DFT results

Formula	Symmetry	Case	observed	Method	Remark	Result
Ag2HfTeO6	R3, no. 146	p-type conduction	-	r2SCAN + SOC	The undoped crystal's own electrons and holes change the coefficient by 10 μV/K or more up to 10¹⁹ per cm³ at 900 K, and the second set's often at heavier doping and lower temperature too. Those values, of which some even have their sign reversed, hang on the gap, and on giving electrons and holes the same relaxation time. r2SCAN usually makes a gap too narrow. HSE06 gives these bands a gap of 2.31 eV	absolute Seebeck coefficient S(T = 900 K) at doping level N = 1e+18 cm⁻³ -12 μV/K; absolute Seebeck coefficient S(T = 900 K) at doping level N = 1e+19 cm⁻³ 640 μV/K; absolute Seebeck coefficient S(T = 900 K) at doping level N = 1e+20 cm⁻³ 462 μV/K; absolute Seebeck coefficient S(T = 900 K) at doping level N = 1e+21 cm⁻³ 263 μV/K
copper rhenium fluoride (CuReF6)	P-1, no. 2	-	-	r²SCAN	-	E above hull 0.0 meV atom⁻¹; cohesive energy per atom 4.23 eV/atom; volumetric mass density 5.93 g cm⁻³; formation energy with SOC -2.133 eV/atom
lanthanum palladium manganese germanide (LaPdMnGe2)	I-4m2, no. 119	+2% biaxial strain in the (110) plane	-	SevenNet-0 (machine-learned potential)	-	frequency of the lowest Γ-point optical mode (negative values denote imaginary frequencies) 59.02 cm⁻¹
niobium phosphide (Nb3P2)	P4/mbm, no. 127	-	-	r²SCAN	-	formation energy -0.84 eV/atom
Mn2CuAl3 intermetallic	P4/mmm, no. 123	-	-	r²SCAN	-	electronic DOS at the Fermi energy 0.36 per eV per atom
lanthanum gold oxide (LaAuO3)	P21/m, no. 11	-	-	r2SCAN+rVV10	-	formation energy -2.10 eV/atom
Sc3Rh4Sn	R-3m	-	-	r²SCAN	-	Sc 3d partial density of states at the Fermi level per eV per Sc atom 0.36; Rh 4d partial density of states at the Fermi level per eV per Rh atom 0.86; Sn 5s partial density of states at the Fermi level per eV per Sn atom 0.023; Sn 5p partial density of states at the Fermi level per eV per Sn atom 0.74
iron germanide (Fe5Ge2)	C2/m, no. 12	(110) surface plane	-	r²SCAN	-	E_surf 1.43 J m⁻²
L12 Mn3Ge	Pm-3m	-	Mn3Ge (D0_22, I4/mmm): saturation moment per atom 0.23 μB (298 K, composition Mn3.4Ge)	WC	-	net magnetic moment μ 1.75 μB/atom
ordered Mg0.75Cd0.25Te	P-43m, no. 215	temperature: 300	-	r2SCAN+rVV10	-	lattice contribution to the thermal conductivity at 300 K, maximized over direction (Boltzmann equation, r2SCAN functional) 6.62 W/m·K; Tr(κL)/3 of the isotopically pure material at 300 K (BTE, r2SCAN functional) 6.79 W/m·K; 4ph scattering rate Γ_4ph normalised by the total rate for heat-carrying modes at 300 K (BTE with r2SCAN force constants) 19.3 %; phonon mean free path at 50% cumulative lattice thermal conductivity at 300 K (BTE, r2SCAN) 122.1 nm; lattice thermal conductivity κa at 300 K from r2SCAN BTE calculations 6.62 W/m·K; r2SCAN lattice thermal conductivity κL in the b direction at 300 K from the phonon Boltzmann equation 6.62 W/m·K
junction between NaNbO3 and AgTaO3, (001) orientation, at the in-plane lattice constant of SrTiO3	-	-	-	a dielectric-dependent hybrid + SOC	this method failed a lab check: barrier for electrons	ΔEc (AgTaO3 relative to NaNbO3) 0.521 eV
Sr2Pt2In3Sn intermetallic	Cm, no. 8	-	-	r²SCAN	-	44 component of the elastic stiffness tensor in Voigt notation 57.5 GPa; 55 component of the elastic stiffness tensor in Voigt notation 30.0 GPa; 66 component of the elastic stiffness tensor in Voigt notation 28.5 GPa; 15 component of the elastic stiffness tensor in Voigt notation -0.2 GPa; 25 component of the elastic stiffness tensor in Voigt notation 1.6 GPa; 35 component of the elastic stiffness tensor in Voigt notation -1.2 GPa